| crystal | symmetry | theory | result |
|---|---|---|---|
| BaCu2O3 | P2/m | BLYP | unit cell volume 98.05 Å³; number of atoms in the cell 6 |
| Pt-Cu-Zn compound PtCuZn4 | C2/m | r2SCAN | unit cell volume (Z = 2) 162.6 Å³; volume per atom 13.55 Å³ |
| NiPt(BO3)2 | R-3 | PBE | unit cell volume (hexagonal axes, 30 atoms) 279.0 Å³; volume per atom 9.300 Å³ |
| Ti7NbS8 | P-6m2 | PET-MAD-S 1.6 (machine-learned potential) | unit cell volume (16 atoms) 240.4 Å³; volume per atom 15.02 Å³ |